DFT results

HfMoSb4 (Cm) by PBEsol, quasi-harmonic to first order, at constant pressure → constant-pressure heat capacity at 300 K calculated with PBEsol 146.4 J/(mol K)
VW₃ (Fm3̄m) by PET-OMAD-S (machine-learned potential) → average linear thermal expansion coefficient at 300 K 5.272 ppm/K, heat-capacity-weighted average of the mode Grüneisen parameters at 300 K 1.630, Cp(300 K) 94.08 J/(mol K), S(298.15 K) 123.76 J/(mol K)
NiSb₂ (Pa3̄) by a learned potential, harmonic, at constant volume, on a structure that the potential relaxed and DFT didn't → constant-volume heat capacity CV at 298 K (MLIP, harmonic approximation) 71.1 J/(mol K)
Tl₂Ba₂O₃ (I2₁3) by a learned potential, quasi-harmonic to first order, at constant pressure, on a structure that the potential relaxed and DFT didn't → MLIP-predicted specific heat at constant pressure at 300 K 166.6 J/(mol K)
PtAl3 (P-6m2) by PET-OMAD-S (machine-learned potential) → S(298.15 K) 122.80 J/(mol K)
NiAl3 (P-6m2) by GGA-PBEsol → frequency of the lowest Γ-point optical mode (negative values denote imaginary frequencies) 111.3 cm⁻¹, average linear thermal expansion coefficient at 300 K 16.39 ppm/K, linear thermal expansion coefficient perpendicular to the c axis at 300 K 19.47 ppm/K, αc at 300 K 10.22 ppm/K, heat-capacity-weighted average of the mode Grüneisen parameters at 300 K 1.930, Cp(300 K) 93.88 J/(mol K)
CaMg₂Bi₂ (P3̄m1) by GGA-PBEsol → frequency of the lowest Γ-point optical mode (negative values denote imaginary frequencies) 57.77 cm⁻¹, average linear thermal expansion coefficient at 300 K 15.60 ppm/K, linear thermal expansion coefficient perpendicular to the c axis at 300 K 13.59 ppm/K, αc at 300 K 19.62 ppm/K, heat-capacity-weighted average of the mode Grüneisen parameters at 300 K 1.321, Cp(300 K) 121.65 J/(mol K)
MgZnSSe (P3m1) by PET-OMAD-S (machine-learned potential) → S(298.15 K) 128.28 J/(mol K)
YB₂C (Pmma) by PBEsol, quasi-harmonic to first order, at constant pressure → constant-pressure heat capacity at 300 K calculated with PBEsol 66.4 J/(mol K)
PrYPd2 (Fm-3m) by a learned potential, harmonic, on a structure that the potential relaxed and DFT didn't → upper edge divided by lower edge of the lowest-frequency gap in the phonon spectrum computed with a machine-learning force field (1 without a gap) 1.06, EZP (ML potential) 16.7 meV/atom, harmonic lattice entropy at 298 K from ML force field phonons 193.6 J/(mol K)
rock-salt CsBr (Fm3̄m) by PET-OMAD-S (machine-learned potential) → average linear thermal expansion coefficient at 300 K 39.59 ppm/K, heat-capacity-weighted average of the mode Grüneisen parameters at 300 K 1.610, Cp(300 K) 52.38 J/(mol K), S(298.15 K) 117.90 J/(mol K) [experimental value: CsBr (Pm-3m): heat capacity = 51.8 J/(mol K) (298 K), standard entropy = 117 J/(mol K) (298 K); CsBr (cubic, Pm-3m): linear thermal expansion coefficient = 47 10⁻⁶/K (273 K); CsBr (phase not stated): Grüneisen parameter = 1.93 (at normal volume (V/V0 = 1))]
ordered ZnTe₀.₇₅S₀.₂₅ (P4̄3m) by PET-OMAD-S (machine-learned potential) → average linear thermal expansion coefficient at 300 K 8.648 ppm/K, heat-capacity-weighted average of the mode Grüneisen parameters at 300 K 0.903, Cp(300 K) 47.84 J/(mol K), S(298.15 K) 76.84 J/(mol K)
ThU₃B₈ (P6/mmm) by PBEsol, quasi-harmonic to first order, at constant pressure, with the electrons' part, if any → constant-pressure heat capacity at 300 K calculated with PBEsol 215 J/(mol K)
TbW₂Si₂C (P4/mmm) by PET-OMat, quasi-harmonic to first order, at constant pressure, on a structure that the potential relaxed and DFT didn't → MLIP-predicted specific heat at constant pressure at 300 K 130.8 J/(mol K)
Y₃Pt₅Al₆ (Immm) by a learned potential, quasi-harmonic to first order, at constant pressure, on a structure that the potential relaxed and DFT didn't → MLIP-predicted specific heat at constant pressure at 300 K 326 J/(mol K)
PdAgH (P4/mmm), element: H by a learned potential, harmonic, on a structure that the potential relaxed and DFT didn't → upper edge divided by lower edge of the lowest-frequency gap in the phonon spectrum computed with a machine-learning force field (1 without a gap) 1.04, EZP (ML potential) 48.1 meV/atom, harmonic lattice entropy at 298 K from ML force field phonons 87.6 J/(mol K), H phonon band center (MLIP) 523 cm⁻¹, √⟨u²⟩ per Cartesian direction for H at T = 298 K (machine-learned force field) 0.217 Å
LuCdIn₂ (P4/mmm), element: Cd by r2SCAN, harmonic → ratio of the frequencies just above and just below the lowest phonon gap in r2SCAN (1 for a gapless spectrum) 1, ZPVE (r²SCAN) 17.9 meV/atom, S_vib(298 K, r2SCAN) 182.4 J/(mol K), mean vibration frequency of cadmium atoms with the r²SCAN meta-GGA 88 cm⁻¹, cadmium mean force constant ⟨F⟩ calculated with r2SCAN 55 N/m, one-dimensional root-mean-square displacement of cadmium at 0 K from r2SCAN 0.0431 Å
Rb₂PtC₂ (P3̄m1) by GGA-PBEsol → S(298.15 K) 187.10 J/(mol K)
PuCo₃B₂ (P6/mmm) by PET-OMat, quasi-harmonic to first order, at constant pressure (on a structure that the potential relaxed and DFT didn't) → MLIP-predicted specific heat at constant pressure at 300 K 127.2 J/(mol K)
anti-CdCl2-type Cs₂O (R3̄m), at p = 4.5 GPa by GGA-PBEsol → S(298.15 K) 128.94 J/(mol K) [experimental value: Cs2O (hexagonal, R-3m) at ambient pressure: standard entropy = 146.9 J/(mol K) (298 K)]
Lu₄AgCu₃O₁₂ (Pm) by PET-MAD, quasi-harmonic to first order, at constant pressure (on a structure that the potential relaxed and DFT didn't) → MLIP-predicted specific heat at constant pressure at 300 K 392 J/(mol K)
MgTe (Fm-3m) by PET-OMAD-S (machine-learned potential) → average linear thermal expansion coefficient at 300 K 14.36 ppm/K, heat-capacity-weighted average of the mode Grüneisen parameters at 300 K 1.416, Cp(300 K) 48.96 J/(mol K), S(298.15 K) 81.08 J/(mol K) [experimental value: MgTe (hexagonal, P63mc): standard entropy = 74.5 J/(mol K) (298 K)]
Y₂Th₂SbAs₃ (R3̄m) by PBEsol, quasi-harmonic to first order, at constant pressure → constant-pressure heat capacity at 300 K calculated with PBEsol 196.8 J/(mol K)
ZrTa (P4/nmm) by PET-OMAD, quasi-harmonic to first order, at constant pressure (on a structure that the potential relaxed and DFT didn't) → MLIP-predicted specific heat at constant pressure at 300 K 49.0 J/(mol K)